Computed values

1. NH4NaPO3F·H2O (Pc, no. 7): r2SCAN+rVV10 mean Bader basin volume (Na) 8.3 Å³, mean Bader basin volume (P) 2.9 Å³, mean Bader basin volume (O) 17.9 Å³, mean Bader basin volume (N) 16.6 Å³, mean Bader basin volume (H) 2.3 Å³, mean Bader basin volume (F) 15.3 Å³
2. MoRu4Ge3 (I4/mmm, no. 139): GAM formation energy -0.35 eV per atom
3. Hf2MnZn3 (R-3m, no. 166): DFT (r2SCAN) density 10.38 g/cm³, cohesive energy 3.68 eV/atom, states at Fermi level 0.485 per eV per atom
4. In2MoO4(TeO3)2 (P21/c), interstitial H, in the growth that favours it most: r2SCAN+rVV10 with HSE06 band edges formation energy with Fermi level at valence band top (charge +1) -1.43 eV, formation energy with Fermi level at valence band top (charge 0) 1.23 eV, formation energy with Fermi level at valence band top (charge -1) 5.01 eV
5. HfCoCu (Cmcm): DFT (r2SCAN) colour CIELAB (L*) 81, colour CIELAB (a*) -2, colour CIELAB (b*) -2, colour CIELAB (C*) 3
6. Ca2EuAsCl3 (P4/mmm, no. 123): r2SCAN+rVV10 electrons per atom (filled shells, Eu 5d) 1.3, band centre from the Fermi level (filled shells, Eu 5d) -4.88 eV, electrons per atom (filled shells, Eu 4f) 6.9, band centre from the Fermi level (filled shells, Eu 4f) -0.27 eV, electrons per atom (filled shells, As 4s) 1.6, band centre from the Fermi level (filled shells, As 4s) -10.80 eV
7. CaRh3Ge2 (Imma, no. 74): DFT (r2SCAN) net magnetic moment 0.00 μB per atom
8. SrLaZn2 (P4/mmm, no. 123): DFT (r2SCAN) mean Bader charge (Sr) 1.24 e, mean Bader charge (La) 1.12 e, mean Bader charge (Zn) -1.18 e
9. Rb3Tl3GeO8 (R-3m, no. 166): DFT (r2SCAN) energy above hull 76 meV/atom, cohesive energy 3.58 eV/atom, density 7.08 g/cm³, formation energy with spin-orbit coupling -1.225 eV/atom
10. Sc2Se3 (R-3m, no. 166), 2D form, 3 layers thick: r2SCAN+rVV10 surface electron affinity 4.95 eV
11. MnAgZnIn (P4mm, no. 99), uniaxially strained by -2.25% along [110], zero transverse strain: DFT (PBEsol) (remark: doubtful: it relaxed to a cell whose proportions differ from the given one's by over 8%) lowest optical phonon at the zone centre (negative if imaginary) 75.82 cm⁻¹
12. ZrCuGa (P-6m2, no. 187): DFT (r2SCAN) theoretical band gap 0.00 eV